First-principles data

Q: What does r2SCAN+rVV10 give for Li8CuN3 in No. 191?
A: The formation energy is -0.42 eV/atom.

Q: What does DFT-PBE give for RbAuTe in No. 194?
A: The formation energy is -0.68 eV/atom.